* Sr2Si3O8 in P21/c: DFT-HSE06 total magnetic moment 0.00 μB per formula unit
* VMoNb2O8 in Pm: DFT-PBE (remark: another spin order may be lower) total magnetic moment 2.08 μB per formula unit
* Ga4Fe6Li in R-3m: DFT-PBEsol (remark: another spin order may be lower) total magnetic moment 11.36 μB per formula unit
* Ni2Y2O7 in Fd-3m: B3LYP total magnetic moment 0.00 μB per formula unit
* CrCd2PO6 in Cmcm: DFT-r2SCAN total magnetic moment 0.00 μB per formula unit
* MnCsF4 in P4/mmm: r2SCAN+U total magnetic moment 0.00 μB per formula unit
* InPdF5 in C2/c: DFT-r2SCAN total magnetic moment 0.00 μB per formula unit
* SnAlAu2ThY in P-4m2: DFT-r2SCAN total magnetic moment 0.00 μB per formula unit
* CrMgRbCsH6 in P3m1: DFT-HSE06 (remark: another spin order may be lower) total magnetic moment 2.0 μB per formula unit
* Mg3Rh3Pb in R-3m: DFT-r2SCAN total magnetic moment 0.00 μB per formula unit
* TiFe3N in Pm-3m: rSCAN (remark: doubtful; another spin order may be lower) total magnetic moment 4.98 μB per formula unit
* RhMnAs in P-62m: DFT-r2SCAN total magnetic moment 0.00 μB per formula unit
* CuCo2Mn2Zr in Imm2: DFT (LDA) (remark: not the ground state) total magnetic moment 2.75 μB per formula unit
* Zn4ScLi in Pmmm: r2SCAN+rVV10 total magnetic moment 0.00 μB per formula unit
* RuAsTe in P21/c: DFT-r2SCAN total magnetic moment 0.00 μB per formula unit
* V2MnCaK2O8 in P-3m1: N12 (remark: another spin order may be lower) total magnetic moment 5.00 μB per formula unit